Computed values

iron monoaluminide (FeAl) (#221); SevenNet-l3i5 (machine-learned potential); unit cell volume (2 atoms): 23.66 Å³
CoPt3Ni3 intermetallic (#160); PET-OMat-S (machine-learned potential); unit cell volume (hexagonal axes, Z = 3): 277.3 Å³; volume per atom: 13.20 Å³
ordered Hf0.5Zr0.5S1.5Se0.5 (#6); MACE-MPA-0+D3(BJ) (machine-learned potential); unit cell volume: 134.5 Å³; number of atoms in the cell: 6; volume per atom: 22.41 Å³
α-cesium antimony chloride (#150); r²SCANh; unit cell volume: 473.3 Å³; number of atoms in the cell: 14
YCd4O(BO3)3 (#8); HSE06+D3; unit cell volume (36 atoms): 420.1 Å³
Tl3Al intermetallic (#187); DFT-r2SCAN; unit cell volume: 109.4 Å³; number of atoms in the cell: 4
tungsten chromium molybdenum oxide W2CrMoO12 (#44); DFT-r2SCAN; unit cell volume (Z = 2): 443.4 Å³; volume per atom: 13.86 Å³
copper tantalum niobium oxide Cu2TaNbO6 (#12); DFT-PBEsol; unit cell volume: 553.0 Å³; number of formula units Z: 4
FePd6Ag3 (P21/m); DFT-r2SCAN; unit cell volume (20 atoms): 308.0 Å³
RbIF (#139); DFT-r2SCAN; unit cell volume: 365.9 Å³; number of atoms in the cell: 12
yttrium gold oxide Y2AuO4 (#139); MACE-MPA-0 (machine-learned potential); unit cell volume: 196.1 Å³; number of formula units Z: 2; volume per atom: 14.01 Å³
InAl3As4 (Pmm2); DFT-HSE06; unit cell volume: 192.8 Å³; number of formula units Z: 1
Mn4FeRh intermetallic (#123); DFT-r2SCAN; unit cell volume (12 atoms): 163.0 Å³; volume per atom: 13.58 Å³
PbCdSeTe (#160); DFT (LDA); unit cell volume (hexagonal axes): 324.6 Å³; number of formula units Z: 3
double perovskite Ba2ScTaO6 (#225); HSE06+D3; unit cell volume (40 atoms): 542.0 Å³
sodium scandium indium chloride Na2ScInCl6 (#146); DFT-PBEsol; unit cell volume (hexagonal axes, Z = 3): 798.0 Å³